Simulation summary

With LDA, we obtain for CaNi5 (P6/mmm) a net moment of 0.00 μB/formula unit.
With SCAN, we obtain for SrHfO3 (Pnma) a net moment of 0.00 μB/formula unit.
With r²SCAN+D4, we obtain for GaAlIr₂Te₈ (P2/m) a net moment of 0.00 μB/formula unit.
Calculations on Li₂SnTeO₆ (R3) with HSE yield a net moment of 0.00 μB/formula unit.
With r²SCAN, we obtain for CsLi₂Sb (Fm3̄m) a net moment of 0.00 μB/formula unit.
Calculations on pyrite-type NiF₂ with r²SCAN+U yield a net moment of 0.00 μB/formula unit.
With r²SCAN, we obtain for CaPtIn (Pnma) a net moment of 0.00 μB/formula unit.
With r²SCAN+rVV10, we obtain for In₂F₃ (C2/m) a net moment of 0.00 μB/formula unit.
With r²SCAN+rVV10, we obtain for MgZnNiPtS₄ (Pc) a net moment of 0.00 μB/formula unit.
With HSE, we obtain for Ba₄Zr₃TiO₁₂ (I4mm) a net moment of 0.00 μB/formula unit.
Calculations on MgNiO₂ (Pmmm) with HSE yield a net moment of 0.00 μB/formula unit.
Calculations on FePd (P6̄m2) with GGA-PBEsol (remark: another spin order may be lower) yield a net moment of 3.11 μB/formula unit.
Calculations on Cu₂BeSiTe₄ (Pc) with r²SCAN+rVV10 yield a net moment of 0.00 μB/formula unit.
Calculations on Co4Ga3Ge (P4/mmm) with HSE12 yield a net moment of 4.12 μB/formula unit.
With r²SCAN+U, we obtain for FePtO4 (I41md) a net moment of 1.00 μB/formula unit.
Calculations on Ta2SeS2 (P21/m) with r²SCAN yield a net moment of 0.00 μB/formula unit.